According to r2SCAN meta-GGA, YbNbO4 (space group C2/c) has a magnetic moment per formula unit of 1.00 μB.

At the LAK level, LiLa₃Se₄ (space group I4/mmm) shows a magnetic moment per formula unit of 0.00 μB.

According to DFT (PBE), Si₂H(OH) (space group Cm) has a magnetic moment per formula unit of 0.00 μB.

According to r²SCAN+D4, NbO₂F (space group Amm2) has a magnetic moment per formula unit of 0.00 μB.

According to r²SCAN+rVV10, CuPaN₂ (space group R-3m) has a magnetic moment per formula unit of 0.00 μB.

According to r2SCAN meta-GGA, MnGe (space group Pm-3m) (remark: another spin order may be lower) has a magnetic moment per formula unit of 3.96 μB.

According to r2SCAN meta-GGA, HfOF₂ (space group P3₁21) has a magnetic moment per formula unit of 0.00 μB.

According to r2SCAN meta-GGA, Pd₃₇Se₃₀ (space group Pm-3m) has a magnetic moment per formula unit of 0.00 μB.